Computed values

Q: What does r2SCAN give for ScInN2 (R-3m)?
A: The calculated band gap Eg is 2.26 eV.

Q: What does r2SCAN give for CaRhPt (Imma)?
A: The absorptive part of the interband relative permittivity at 0.5 eV is 48, the absorptive part of the interband relative permittivity at 0.75 eV is 63, the absorptive part of the interband relative permittivity at 1 eV is 51, the absorptive part of the interband relative permittivity at 1.25 eV is 44, the absorptive part of the interband relative permittivity at 1.5 eV is 37 and the absorptive part of the interband relative permittivity at 2 eV is 19.

Q: What does r2SCAN give for Hf3SiO8 (P-43m) (remark: without LO-TO splitting)?
A: The top zone-centre optical mode is 836 cm⁻¹.

Task: estimate the r2SCAN result for CuCdAlS3 (Cm).
Answer: Debye temperature from elastic constants 320.6 K